Crystal  Symmetry  Case  Theory  Remark  Midgap formation energy [eV]
Mg$_{4}$ZrN$_{4}$  P$\bar{1}$  magnesium-site lithium, site 2i at 0.24 1.0 0.08, in the growth that favours it most  r2SCAN with HSE06 band edges  further charges may be stable  1.06
Ba$_{3}$TiS$_{5}$  I4/mcm  interstitial barium, in the growth that favours it most  r2SCAN+rVV10 with HSE06 band edges  further charges may be stable  3.74
ilmenite-type ZnTiO$_{3}$  R$\bar{3}$  oxygen-site fluorine, in the growth that favours it most  r2SCAN with HSE06 band edges  further charges may be stable  -0.71
sulvanite-type Cu$_{3}$TaTe$_{4}$  -  tellurium-site iodine, in the growth that favours it most  r2SCAN+rVV10 with HSE06 band edges  further charges may be stable  1.45
YBiSe3  P21/m  V on Y's site, in the growth that favours it most  r2SCAN+rVV10 with HSE06 band edges  -  0.73
KH  Fm$\bar{3}$m  interstitial lithium atom, in equilibrium with the phases into which the crystal would decompose  r2SCAN with HSE06 band edges  -  0.10
CdPdF$_{6}$  R$\bar{3}$  fluorine-site vacancy, in the growth that favours it most  r2SCAN with HSE06 band edges  -  1.26
PtGeSe  Pca2$_{1}$  selenium-site bromine, in the growth that favours it most  r2SCAN with HSE06 band edges  further charges may be stable  0.74
RuMo$_{2}$Se$_{4}$  P$\bar{1}$  selenium-site oxygen, site 2i at 0.28 0.79 0.78, in the growth that favours it most  r2SCAN with HSE06 band edges  -  1.06
RbAgSe$_{4}$  P2$_{1}$2$_{1}$2$_{1}$  rubidium-site vacancy, in the growth that favours it most  r2SCAN+rVV10 with HSE06 band edges  further charges may be stable  0.61
A-type Dy$_{2}$O$_{3}$  -  oxygen-site sulfur, site 1a at 0 0 0, in the growth that favours it most  r2SCAN with HSE06 band edges  further charges may be stable  1.37
Ag$_{2}$BeSiS$_{4}$  I$\bar{4}$  antisite beryllium on the silicon sublattice, in the growth that favours it most  r2SCAN with HSE06 band edges  further charges may be stable  0.46